DFT results

According to PBEsol+D3, CdHgSSe (I4̄m2, no. 119) (remark: doubtful: it includes the strain energy of another functional's geometry) has an energy difference ΔE with respect to the Pmm2 ordered configuration of -0.677 meV/atom.